DFT results

Q: What does PBEsol give for AlInN₄Sc₂ [P4mm]?
A: The cell volume (8 atoms) is 87.48 Å³ and the volume per atom is 10.94 Å³.

Task: estimate the r2SCAN result for AuCa₃Sn₃ [Imm2].
Answer: unit cell volume 406.7 Å³ and number of atoms in the cell 14

Task: estimate the r2SCAN+U result for CuBe2O3 [P42/mmc].
Answer: conventional cell volume (Z = 2) 96.72 Å³

Task: estimate the PBEsol result for Co₂Fe₆Pt [Immm].
Answer: conventional cell volume 210.4 Å³, number of atoms in the cell 18 and volume per atom 11.69 Å³

Q: What does PBEsol give for IK₂O₆Y [Fm3̄m]?
A: The volume of the unit cell is 553.8 Å³ and the number of atoms in the cell is 40.

Task: estimate the PBEsol result for AsGa₃N₂ [I4̄m2].
Answer: volume of the unit cell (12 atoms) 174.4 Å³

Q: What does PET-MAD-S 1.6 (machine-learned potential) give for ordered Mo₀.₅W₀.₅O₃ [P4mm]?
A: The unit cell volume (8 atoms) is 112.5 Å³ and the volume per atom is 14.06 Å³.

Task: estimate the PET-OMAD-S (machine-learned potential) result for NbC [P-6m2].
Answer: volume of the conventional unit cell 22.65 Å³, number of formula units Z 1 and volume per atom 11.32 Å³